First-principles data

When LiHTe (Ama2) is calculated with PBE0, the calculated minimum vertical band gap is 3.716 eV.
When MgTaVO6 (P42nm) is calculated with r²SCAN, the m*_DOS (electrons) is 6.0 m0, the CB effective density of states at 300 K is 3.7e+20 cm^-3, the energy separation to the next conduction band is 0.20 eV, the effective mass of holes is 2.2 m0, the m_dh* is 2.3 m0 and the N_V (300 K) is 8.6e+19 cm^-3.